{"formula": "amorphous indium magnesium oxide (Mg/(In+Mg) = 0.08)", "xc": "r2SCAN+rVV10", "remark": "a learned potential made the glass; this method failed its lab check; its conductivities tend to be low", "κAF(300 K) [W m⁻¹ K⁻¹]": 0.806, "thermal diffusivity (300 K) [mm²/s]": 0.322}